orthorhombic PoO(SeO$_{3}$) (Pmc2$_{1}$, orthorhombic)
functional: r2SCAN+rVV10
density: 6.91 g/cm³
energy above competing phases: 84 meV/atom
cohesive energy: 3.69 eV/atom